Computed values

We ran r²SCAN on a (001)-oriented surface of Au1 Pt6 Zn5 [Immm] and found that its surface energy is 1.67 J/m².
We ran r²SCAN on Ca1 Cu1 Pd1 Sr1 [Amm2] and found that its unscreened plasma energy of free electrons is 4.06 eV, its least unscreened plasma energy over polarisations is 3.29 eV, its lowest plasmon is 6.51 eV, its plasmonic quality −ε1/ε2 at 633 nm is 0.50, its sunlight absorbed by an opaque piece is 44 % and its daylight through a 10 nm film is 41 %.
When In1 Pt4 Sb3 Sr2 [P-4m2] is calculated with r²SCAN, the absorption of a small sphere in water (400 to 700 nm) is 26 μm²/μm³ and the absorption of a small sphere in water (700 to 1350 nm) is 7.7 μm²/μm³.
We ran r²SCAN on Bi2 Ca1 Nb1 O8 [Cmmm] and found that its states at Fermi level with spin-orbit coupling is 0.15 per eV per atom.
When CoTe [P4/nmm] is calculated with LDA, the density is 7.93 g/cm³, the energy above competing phases is 79 meV/atom and the states at Fermi level is 0.84 per eV per atom. As measured, CoTe (B8, P63/mmc) has a density of 8.77 g/cm³.
We ran r²SCAN on F1 N3 Y4 [Cmmm] and found that its wavelength (dip in reflectance) is 480 nm and its reflectance (dip in reflectance) is 11 %.
We ran r²SCAN on Al4 Ga2 O9 [P-3c1] and found that its net magnetic moment is 0.00 μB per atom.
When P1 S4 Sr1 [P-1] is calculated with r²SCAN+rVV10, the bulk modulus is 27 GPa.
We ran r²SCAN+rVV10 on C1 Te2 Y3 [Immm] and found that its absorption of a small sphere in water (400 to 700 nm) is 9.5 μm²/μm³ and its absorption of a small sphere in water (700 to 1350 nm) is 8.8 μm²/μm³.
We ran r²SCAN+U on O4 Ti1 Zr1 [C2/c] and found that its volume is 10.6 Å³ per atom.
We ran r²SCAN on Cu3 Si1 [Pmmn] and found that its resistivity times mean free path along worst axis is 11.1 ×10⁻¹⁶ Ω m².
We ran r²SCAN on LaRh2Al5 [Immm] and found that its nearest neighbours (Rh–Al) is 2.35 Å and its nearest neighbours (La–Rh) is 3.30 Å.